compound	symmetry	method	result
AlGa$_2$B$_3$N$_2$P$_4$	Cm	PBEsol	unit cell volume 313.3 Å³; number of formula units Z 2; volume per atom 13.06 Å³
MoSnSe$_4$	P2/m	LDA	unit cell volume 133.1 Å³; number of formula units Z 1; volume per atom 22.19 Å³
ScLuNa$_2$SeS$_3$	Pm	PBEsol	unit cell volume 168.7 Å³; number of atoms in the cell 8
Ga$_4$PAsBiSb	Pm	PET-MAD-S 1.6 (machine-learned potential)	unit cell volume (16 atoms) 413.7 Å³